At the DFT (PBEsol) level, AuCuBi2O2Se2 (P-4m2, no. 115) shows a unit cell volume (Z = 1) of 141.9 Å³. At the DFT (PBEsol) level, In2Ga2As3Sb (Pm, no. 6) shows a cell volume V of 214.1 Å³ and a number of formula units Z of 1. According to r2SCAN meta-GGA, Sc2AsTe (R-3m) has a conventional cell volume (hexagonal axes) of 823.3 Å³ and a number of atoms in the cell of 36. According to r2SCAN meta-GGA, SrLaC4 (P2/c) has a volume of the unit cell of 216.4 Å³ and a number of formula units Z of 2. At the r2SCAN meta-GGA level, In3Ga2N3Sb2 (Imm2, no. 44) shows a volume of the conventional unit cell of 400.2 Å³, a number of formula units Z of 2 and a volume per atom of 20.01 Å³. According to r2SCAN meta-GGA, Ni3CuGa6 (P3m1, no. 156) has a unit cell volume (Z = 1) of 138.4 Å³. According to HSE06 hybrid DFT, K2Pb2AsP (R3m, no. 160) has a conventional cell volume (hexagonal axes) of 589.3 Å³ and a number of formula units Z of 3. At the r2SCAN meta-GGA level, Pm2Ag (P4/mmm, no. 123) shows a cell volume V (Z = 2) of 172.1 Å³. According to r2SCAN meta-GGA, MgGeN2 (R-3m, no. 166) has a cell volume (hexagonal axes, Z = 3) of 112.8 Å³. According to SevenNet-0 (machine-learned potential), MgCo2O3 (Imm2, no. 44) (remark: not the ground state) has a cell volume (12 atoms) of 147.0 Å³ and a volume per atom of 12.25 Å³. At the SOGGA11 level, W2RuAl (Cmmm, no. 65) shows a unit cell volume (8 atoms) of 121.6 Å³. According to MACE-MPA-0 (machine-learned potential), Sr2BiNbO6 (P4/mmm, no. 123) has a cell volume V of 155.6 Å³ and a number of atoms in the cell of 10. According to DFT (PBEsol), HgAs2 (P-3m1, no. 164) has a unit cell volume of 66.95 Å³ and a number of formula units Z of 1. At the r2SCAN meta-GGA level, Pd4Au3In (I4/mmm, no. 139) shows a conventional cell volume of 262.9 Å³, a number of atoms in the cell of 16 and a volume per atom of 16.43 Å³. At the PET-MAD-S 1.6 (machine-learned potential) level, KSn2Cl5 (I4/mcm, no. 140) shows a volume of the unit cell of 900.1 Å³ and a number of formula units Z of 4. At the r²SCAN+rVV10 level, Zn3CoN (P4/mmm, no. 123) shows a unit cell volume of 61.49 Å³ and a number of atoms in the cell of 5.